Simulation summary

When monoclinic KCdFe2Br8 [C2/m, no. 12] is calculated with r2SCAN+U+rVV10, the iron site moment is 3.72 Bohr magnetons.
We ran r2SCAN+rVV10 on Tl2Ce2MnS6 [C2/m] and found that its cerium site moment is 0.16 Bohr magnetons and its manganese site moment is 4.29 Bohr magnetons.
We ran r2SCAN on tetragonal Ti5CrRu4 [P4/mmm, no. 123] and found that its chromium site moment is 2.01 Bohr magnetons.
When triclinic Li7MoO6 [P1, no. 1] is calculated with r2SCAN+U, the molybdenum site moment is 0.52 Bohr magnetons.
When K2ReF8 [Pnma] is calculated with r2SCAN, the rhenium site moment is 0.49 Bohr magnetons.